Q: What does SG4 give for CuAu5Ag2In6Sn2 in Fmm2 (remark: doubtful: it includes the strain energy of another functional's geometry)?
A: The alloy formation enthalpy from the Pmm2 parent compounds Au3AgIn3Sn and Cu3AgIn3Sn is 7.514 meV atom⁻¹.